Compound	Space group	Case	Method	Average surface energy of the two slab faces [J/m2]	Mean tensile surface stress τ (in-plane average) [N/m]
C15 CaPd₂(110) slab	Fd3̄m	Pd-terminated, with CaPd beneath and, on the other side, CaPd-terminated, with Pd beneath	DFT (r2SCAN)	1.34	0.7